Computed values

YNi6Si4 (10-10) surface (P-6m2), outermost layer half a layer of Y, subsurface Ni; r²SCAN; work function: 3.5 eV
ZnMnP2O7 (P21/c); r2SCAN+U; bulk modulus: 123 GPa
LaPt2Sb2 (100) surface (P2_1/m), outermost layer Sb, subsurface LaPtSb; r²SCAN; tensile surface stress averaged over directions: 1.8 N/m
NbPd14Sb (P4/mmm); r²SCAN; resistivity times mean free path along worst axis: 15.2 ×10⁻¹⁶ Ω m²
CaIrGeSn (Cmc2_1), at 2 gigapascals; GGA-PBEsol; density of states within about 0.2 eV of the Fermi level: 0.369 states/eV per atom
Ag4AuF (P4/mmm); r²SCAN; unscreened plasma energy of free electrons: 6.29 eV; least unscreened plasma energy over polarisations: 2.78 eV; plasmonic quality −ε1/ε2 at 633 nm: 0.56; sunlight absorbed by an opaque piece: 29 %; width of hyperbolic range: 0.55 eV
MnCoAl12 (Amm2), neutral Mn_Al defect (next to 9 Al and 2 Co), vs. pure elements, 42 atoms/cell; r2SCAN+rVV10 (remark: doubtful); defect formation energy: -0.5 eV
Bi2MnTiO6 (Pc); r2SCAN+U; density: 7.74 g/cm³
BaSrRhO3 (C2/m); r²SCAN; mean phonon frequency: 247 cm-1; Debye temperature of the mean phonon frequency: 473 K; widest phonon gap: 109 cm-1; zero point energy: 45.8 meV/atom; isochoric specific heat at 298 K: 0.346 J/(g K)
Rh4Si3As (Pm); r²SCAN; permittivity at 633 nm (ε1): 18; permittivity at 633 nm (ε2): 16
wolframite-type indium vanadate, biaxial ε∥ = +1.6%, (001) plane; r²SCAN; lattice constant a: 4.821 Å; lattice constant b: 5.726 Å; lattice constant c: 4.885 Å; density: 5.662 g/cm³; mean distance to the nearest neighbour: 1.843 Å; shortest distance from O to its first shell of neighbours: 1.750 Å; vs measured: unstrained InVO4 (phase not stated): density = 4.61 g/cm³ (crystalline phase)
TeSeO (P2_1/m), holes; r2SCAN + spin-orbit coupling; Seebeck coefficient at 900 K (doping 1e+18 per cm³): 711 μV/K; Seebeck coefficient at 900 K (doping 1e+19 per cm³): 515 μV/K; Seebeck coefficient at 900 K (doping 1e+20 per cm³): 322 μV/K; Seebeck coefficient at 900 K (doping 1e+21 per cm³): 162 μV/K